Simulation summary

crystal	symmetry	case	method	cleavage energy [J/m2]
YInI6	C2	two-dimensional (2D) nanosheet, number of layers: 3	rVV10	0.26
CoSe2	P-3m1	two-dimensional (2D) nanosheet, 1L	DFT-LDA	0.70
Bi2Sb2Ga2Te9	C2/m	two-dimensional (2D) nanosheet, 1L	rVV10	0.44
SrThBr6	Pmma	two-dimensional (2D) nanosheet, number of layers: 2	r2SCAN+D3(BJ)	0.23
CrSCl	Pmmn	two-dimensional (2D) nanosheet, number of layers: 2	r2SCAN+rVV10	0.27
At2Br	C2	two-dimensional (2D) nanosheet, number of layers: 2	r2SCAN+D3(BJ)	0.21
SrH2S2	P-3m1	two-dimensional (2D) nanosheet, number of layers: 2	rVV10	0.28
Pt5Se7Te3	Cm	sheet, 2 layers	rVV10	0.63